Crystal, Space group, System, Theory, Remark, Result
AgCu, R-3m, -, WC, -, theoretical band-gap energy 0.00 eV
Cu3Mn3S8, R-3m, -, r2SCAN, -, average Bader volume per Cu atom 12.3 Å³; average Bader volume per Mn atom 9.3 Å³; average Bader volume per S atom 21.4 Å³
cubic Laves phase YCo2, -, -, r2SCAN, -, closest Co–Co contact distance 2.54 angstrom; dNN(Y–Co) 2.97 angstrom
Ba2AsSe3Br, Pnma, "selenium-site fluorine, 8d site (0.21, 0.0, 0.42), growth conditions most favorable to the defect", r2SCAN+rVV10 with HSE06 band edges, -, defect formation energy at the valence band maximum (q = +1) 0.79 eV; defect formation energy at the valence band maximum (q = 0) 1.71 eV; defect formation energy at the valence band maximum (q = -1) 3.21 eV
Ba3V2O3S4, P63, -, r2SCAN and PBEsol+U, signs depend on the cell's orientation, piezoelectric constant d14 6.1 pC/N; piezoelectric constant d15 -4.3 pC/N; piezoelectric constant d31 -3.8 pC/N; piezoelectric constant d33 6.7 pC/N
"I4/mmm Ba4Sb2O(001)/Fd-3m C(100) stack, lattice match 2", -, -, r2SCAN+rVV10, -, ideal work of separation 0.711 J/m2; minimum distance across the interface d_min 2.86 angstrom; dipole potential step across the interface -1.26 eV
GdTbO2S, P3m1, -, r2SCAN, -, ΔEf -3.48 eV/atom
Cs2NpO2Br4, C2/m, 237Np Mössbauer spectrum, r2SCAN, -, isomer shift at Np nuclei (NpAl2 standard) -41 mm/s
RuRh2Al3, P4/mmm, -, PBEsol, -, "wavenumber of the lowest-lying optical phonon at the Brillouin zone centre (negative if imaginary) 121.3 1/cm; basal-plane ρe-ph at 300 K 5.546 μΩ·cm; ρc (phonon-limited, 300 K) 4.711 μΩ·cm; electron-phonon coupling strength λ 0.144; mean free path of electrons at 300 K 36.42 nm"
BaZnSn, P6_3/mmc, -, r2SCAN, -, "L* 69; a* coordinate in CIELAB color space 11; color parameter b* 0.00; CIE 1976 a,b chroma 11"
C2HgN2S2, C2/m, -, r2SCAN+D3(BJ), -, wavenumber of the lowest-lying optical phonon at the Brillouin zone centre (negative if imaginary) 30.41 1/cm
BaMgAsF, P4/nmm, -, r2SCAN + SOC, -, spin-orbit-induced spin splitting in the valence band 0.00 meV; valence-band spin-splitting coefficient α 0.00 eV Å; conduction band spin-splitting energy 0.00 meV; spin-splitting coefficient αCB 0.00 eV Å